First-principles data

| formula | space group | theory | volume of the unit cell [Å³] | number of atoms in the cell |
|---|---|---|---|---|
| RbBa₂SiO₄F | I4/mcm | r²SCAN | 610.6 | 36 |